Calculated properties

InGa3Se3S (No. 156), +4.5% uniaxial strain along [1-100], other dimensions held
functional: DFT-PBE
theoretical band gap: 0.3 eV